Formula  Space group  Method  Remark  Result
V4C3  Cmmm  DFT (PBEsol)  -  shear modulus 173 GPa; Young's modulus 426 GPa
rhombohedral Sr3GeO5  R3m  hybrid DFT (HSE06)  -  computed least direct gap 5.23 eV
monoclinic CuMn5O12  C2/m  r2SCAN+U+rVV10  -  hole mass within layers 5.1 m_e; hole density of states mass 6.6 m_e; effective density of valence states at 300 K 4.2e+20 per cm³; distance to the next valence band of its spin 0.35 eV; distance to the valence top of the other spin 0.16 eV
hexagonal K2AgCuTe2  P-6m2  evGW@r2SCAN  -  computed smallest direct gap 1.548 eV
amorphous As11Te59Se30  -  r2SCAN+rVV10  a learned potential made the glass  density 5.24 g/cm³
monoclinic C17H16N4  Pc  r2SCAN+rVV10  -  hole mass (along c) 4.4 m_e; hole mass (along b) 24 m_e; hole mass (normal to the bc plane) 26 m_e
tetragonal Sc3IrGa2  P4/mmm  DFT (r2SCAN)  -  plasma frequency 3.89 eV; rms Fermi velocity 5.15 ×10⁵ m/s; resistivity times mean free path 17.2 ×10⁻¹⁶ Ω m²; lowest plasma frequency 3.41 eV; highest plasma frequency 4.10 eV; resistivity times mean free path along best axis 15.7 ×10⁻¹⁶ Ω m²
monoclinic Ba2MgIn2Sb4  C2/m  r2SCAN+rVV10  -  elastic constant (C46) 5.4 GPa
orthorhombic ordered SrIn0.25Ga0.75  Pmm2  DFT (r2SCAN)  -  electrons per atom (filled shells, In 5s) 1.4; band centre from the Fermi level (filled shells, In 5s) -5.19 eV; electrons per atom (filled shells, In 5p) 2.8; band centre from the Fermi level (filled shells, In 5p) -1.32 eV; electrons per atom (filled shells, Ga 4s) 1.4; band centre from the Fermi level (filled shells, Ga 4s) -5.81 eV
rhombohedral Ca2Si3S  R-3m  DFT (r2SCAN)  -  computed least direct gap 0.96 eV
zircon-type CaCrO4 (101) covered by tetragonal InGaP2 (100) [zincblende (110)]  -  r2SCAN+rVV10  -  work of separation 0.609 J/m²; shortest distance across 2.30 Å; interface dipole 1.53 eV
Fe2HfSb  P63/mmc  DFT (r2SCAN)  -  magnetic moment 0.00 μB per atom